Calculated properties

At the r²SCAN level, Ti2RhPd (I4/mmm) shows a CIE L* of 76, a redness (a*) of 4, a b* of 1 and a CIELAB chroma of 4. According to r²SCAN, Ti4 Zr3 (P63/m) has a Bader volume averaged over Zr sites of 22.1 Å3 and a Bader volume averaged over Ti sites of 18.3 Å3.